First-principles data

Task: estimate the r2SCAN result for Cr₂VTiN₄ [Pm, monoclinic].
Answer: formation enthalpy -1.17 eV atom⁻¹

Q: What does MS-B86bl give for MgGa2 [Fd-3m]?
A: The formation enthalpy is -0.11 eV atom⁻¹.
Experimentally, MgGa2 (phase not stated) has a formation enthalpy of -34.2 kJ/mol, or -0.11815 eV/atom (referred to solid Mg and solid Ga).

Task: estimate the r2SCAN result for ThMn4Al8 [I4/mmm].
Answer: formation enthalpy -0.35 eV atom⁻¹

Q: What does r2SCAN give for In₆Ir₆Sr [Immm, orthorhombic]?
A: The formation enthalpy is -0.25 eV atom⁻¹.

Task: estimate the PET-OMAD-S (machine-learned potential) result for LiAsSe₂ [R3m, rhombohedral].
Answer: formation enthalpy -0.52 eV atom⁻¹

Task: estimate the r2SCAN result for AlZnPdRu [F4̄3m, cubic].
Answer: formation enthalpy -0.58 eV atom⁻¹

Task: estimate the r2SCAN result for YTaN2 [R-3m].
Answer: formation enthalpy -1.55 eV atom⁻¹

Task: estimate the r2SCAN+U result for RuTiO₄ [P2₁/c, monoclinic].
Answer: formation enthalpy -2.26 eV atom⁻¹

Q: What does BEEF-vdW give for Lu₂MgO₄ [Imma, orthorhombic]?
A: The formation enthalpy is -3.29 eV atom⁻¹.

Q: What does r2SCAN give for Sc4Rh2CuIn [R-3m]?
A: The formation enthalpy is -0.67 eV atom⁻¹.

Q: What does SevenNet-l3i5 (machine-learned potential) give for Al₆Cu₄AuPd [I4/mmm, tetragonal]?
A: The formation enthalpy is -0.33 eV atom⁻¹.

Q: What does r2SCAN+rVV10 give for SnFeMnSe₃ [P1̄, triclinic]?
A: The formation enthalpy is -0.52 eV atom⁻¹.

Q: What does r2SCAN give for Cu₂Ag₄Ni [I4/mmm, tetragonal]?
A: The formation enthalpy is 0.24 eV atom⁻¹.

Task: estimate the r2SCAN+U result for SnTiTl₄O₆ [P2₁/c, monoclinic].
Answer: formation enthalpy -1.69 eV atom⁻¹

Q: What does r2SCAN give for Ir2O3 [P-1]?
A: The formation enthalpy is -0.78 eV atom⁻¹.

Task: estimate the r2SCAN result for Mg8PdZn2 [C2/m].
Answer: formation enthalpy -0.17 eV atom⁻¹

Q: What does LAK give for rock-salt BaS?
A: The formation enthalpy is -2.43 eV atom⁻¹.
As measured, it has a formation enthalpy of -460 kJ/mol (298 K).

Q: What does r2SCAN+rVV10 give for C₁₆H₁₅ClN₄O₂ [P1̄, triclinic]?
A: The formation enthalpy is -0.16 eV atom⁻¹.

Task: estimate the r2SCAN result for Sc₂Mg₂O₅ [P2/m, monoclinic].
Answer: formation enthalpy -3.40 eV atom⁻¹

Q: What does HSE06 give for CaSrBaTeO₆ [Cm, monoclinic]?
A: The formation enthalpy is -2.47 eV atom⁻¹.

Q: What does vdW-DF-cx give for Sn₂AuSr [Cmcm, orthorhombic] (remark: doubtful: it includes the strain energy of another functional's geometry)?
A: The formation enthalpy is -0.59 eV atom⁻¹.

Q: What does r2SCAN give for Sn4Si [P3]?
A: The formation enthalpy is 0.07 eV atom⁻¹.

Q: What does r2SCAN give for Sr2Mn2Si2C [C2/m]?
A: The formation enthalpy is -0.30 eV atom⁻¹.

Q: What does r2SCAN give for Al₂Ir₃Fe [P3̄m1, trigonal]?
A: The formation enthalpy is -0.75 eV atom⁻¹.